{"formula": "NaCuCrTe3", "sg": "P21/m", "xc": "r2SCAN+rVV10", "5p orbital population per Te atom (occupied states)": 4.6, "mean energy of the filled tellurium 5p states measured from the Fermi level [eV]": -2.65}
{"formula": "Ga1 Mo3 S8 V1", "sg": "R3m, no. 160", "xc": "DFT-r2SCAN", "4s orbital population per Ga atom (occupied states)": 1.0, "centre of gravity of the occupied Ga 4s states with respect to the top of the valence band [eV]": -8.79, "4p orbital population per Ga atom (occupied states)": 1.7, "3d orbital population per V atom (occupied states)": 3.8, "centre of gravity of the occupied V 3d states with respect to the top of the valence band [eV]": -2.27, "4d orbital population per Mo atom (occupied states)": 5.1}
{"formula": "Ba1 K2 Nb2 O7", "sg": "I4/mmm, no. 139", "xc": "DFT-r2SCAN", "3p orbital population per K atom (occupied states)": 6.0, "centre of gravity of the occupied K 3p states with respect to the top of the valence band [eV]": -11.95, "5p orbital population per Ba atom (occupied states)": 5.9, "centre of gravity of the occupied Ba 5p states with respect to the top of the valence band [eV]": -10.12, "4d orbital population per Nb atom (occupied states)": 2.6, "centre of gravity of the occupied Nb 4d states with respect to the top of the valence band [eV]": -3.51}
{"formula": "Co1 Cs2 O12 U3", "sg": "R-3m, no. 166", "xc": "r2SCAN+U", "5f orbital population per U atom (occupied states)": 2.4, "centre of gravity of the occupied U 5f states with respect to the top of the valence band [eV]": -2.01, "2p orbital population per O atom (occupied states)": 4.6, "centre of gravity of the occupied O 2p states with respect to the top of the valence band [eV]": -2.22}
{"formula": "Rb2Tl2RhO6", "sg": "C2/m", "xc": "DFT-r2SCAN", "4d orbital population per Rh atom (occupied states)": 6.9, "mean energy of the filled rhodium 4d states measured from the Fermi level [eV]": -3.23, "2p orbital population per O atom (occupied states)": 4.9, "mean energy of the filled oxygen 2p states measured from the Fermi level [eV]": -2.88}
{"formula": "Cu9 In2 Ti1", "sg": "R-3m, no. 166", "xc": "DFT-r2SCAN", "3d orbital population per Ti atom (occupied states)": 2.9, "mean energy of the filled titanium 3d states measured from the Fermi level [eV]": -1.49, "3d orbital population per Cu atom (occupied states)": 9.8, "mean energy of the filled copper 3d states measured from the Fermi level [eV]": -3.13, "5s orbital population per In atom (occupied states)": 1.2, "mean energy of the filled indium 5s states measured from the Fermi level [eV]": -5.95}
{"formula": "Ca1 Cu2 O2", "sg": "I4_1/amd, no. 141", "xc": "DFT-r2SCAN", "3d orbital population per Cu atom (occupied states)": 9.6, "centre of gravity of the occupied Cu 3d states with respect to the top of the valence band [eV]": -1.96, "2p orbital population per O atom (occupied states)": 5.3, "centre of gravity of the occupied O 2p states with respect to the top of the valence band [eV]": -4.47}
{"formula": "Ce1 Hg1 Te3 Tl1", "sg": "Cmcm, no. 63", "xc": "r2SCAN+rVV10", "5d orbital population per Hg atom (occupied states)": 9.9, "centre of gravity of the occupied Hg 5d states with respect to the top of the valence band [eV]": -7.51, "5s orbital population per Te atom (occupied states)": 1.8, "centre of gravity of the occupied Te 5s states with respect to the top of the valence band [eV]": -11.00, "5p orbital population per Te atom (occupied states)": 4.5, "centre of gravity of the occupied Te 5p states with respect to the top of the valence band [eV]": -2.24}